DFT results

BiPSb₂Sr₂ [Imma] by MACE-MPA-0 (machine-learned potential) → cell volume (Z = 4) 796.8 Å³
Hg₂Si₂Sr [I4/mmm] by PET-OMAD-S (machine-learned potential) → cell volume 225.4 Å³, number of formula units Z 2, volume per atom 22.54 Å³
hexagonal diamond Si [P63/mmc] by GGA-PBEsol → cell volume 80.43 Å³, number of atoms in the cell 4
GeNiRu₃Si [Pmn2₁] by GGA-PBEsol → cell volume 152.6 Å³, number of atoms in the cell 12
Au2Al [P-62m] by r²SCAN → cell volume 149.0 Å³, number of atoms in the cell 9, volume per atom 16.56 Å³
GaGe₂SbTe₅ [P3m1] by rev-vdW-DF2 → cell volume (Z = 1) 254.6 Å³, volume per atom 28.29 Å³
C₂HfSc₃ [R3̄m] by r²SCAN → cell volume (hexagonal axes, 108 atoms) 1847 Å³
CaMnO₈P₂ [C2/m] by r2SCAN+U → cell volume 277.2 Å³, number of formula units Z 2, volume per atom 11.55 Å³
yttrium sesquisulfide [Fddd] by GGA-PBEsol → cell volume 2011 Å³, number of formula units Z 16
In₃Rh₂ [P3̄m1] by GGA-PBEsol → cell volume (Z = 1) 94.34 Å³, volume per atom 18.87 Å³
Al₂KNaSi₂ [P4mm] by LDA → cell volume (6 atoms) 131.3 Å³, volume per atom 21.88 Å³
AsBa₂BiLi₂ [P6̄m2] by LDA → cell volume (6 atoms) 170.4 Å³, volume per atom 28.41 Å³
MgO₃Sn₂ [Cmcm] by HSE06+D3 → cell volume (24 atoms) 366.5 Å³, volume per atom 15.27 Å³
BC₂U₃ [C2/m] by r²SCAN → cell volume (Z = 2) 167.9 Å³
BiBO3 [P21/c] by r²SCAN → cell volume (Z = 4) 262.6 Å³
MgOY₃ [Pm3̄m] by HSE → cell volume 112.7 Å³, number of formula units Z 1
Li2MgIn [Fm-3m] by r²SCAN → cell volume (Z = 4) 297.4 Å³, volume per atom 18.59 Å³
SrAl2HfO6 [P4/mmm] by r²SCAN → cell volume (Z = 1) 99.58 Å³
Au₂Ge₂TiY [P3m1] by MACE-MPA-0 (machine-learned potential) → cell volume 116.5 Å³, number of formula units Z 1
β-lithium metagallate by r2SCAN+rVV10 → cell volume (16 atoms) 169.8 Å³, volume per atom 10.61 Å³
1T-tantalum disulphide by LDA → cell volume 53.19 Å³, number of atoms in the cell 3, volume per atom 17.73 Å³
N₂Ti₃Zn [P6₃/mmc] by PET-MAD-S 1.6 (machine-learned potential) → cell volume (Z = 2) 140.4 Å³
AsKZn [P6₃/mmc] by r2SCAN+rVV10 → cell volume 154.1 Å³, number of formula units Z 2
baddeleyite titanium(IV) oxide by r²SCAN → cell volume (12 atoms) 116.1 Å³, volume per atom 9.673 Å³
MnNbO₄ [C2/m] by r²SCAN → cell volume 306.5 Å³, number of formula units Z 4
Ge₂PbSi [P3m1] by GGA-PBEsol → cell volume (4 atoms) 104.1 Å³, volume per atom 26.02 Å³
α-cadmium(II) sulfate [Pmn2₁] by PBE+D3 → cell volume 150.4 Å³, number of formula units Z 2
V3AlN [Cmcm] by r²SCAN → cell volume 238.4 Å³, number of atoms in the cell 20
Bi₃S₂SbSe₂Te₂ [Pm] by PET-OMat-S+D3(BJ) (machine-learned potential) → cell volume 289.0 Å³, number of formula units Z 1
Al₃LaO₇Sr [Cmm2] by r²SCAN → cell volume 651.4 Å³, number of atoms in the cell 48
CoCrCuPb [F4̄3m] by GGA-PBEsol → cell volume (Z = 4) 229.7 Å³
AlCo₂Ge₂ [P3̄m1] by SevenNet-l3i5 (machine-learned potential) → cell volume (5 atoms) 68.96 Å³